Compound; Space group; Theory; Result
Ra2OsO5(OH); Cm; r²SCAN; conventional cell volume (20 atoms) 310.0 Å³
SnZrI6; R-3; HSEsol; "conventional cell volume (hexagonal axes) 935.6 Å³; number of atoms in the cell 24"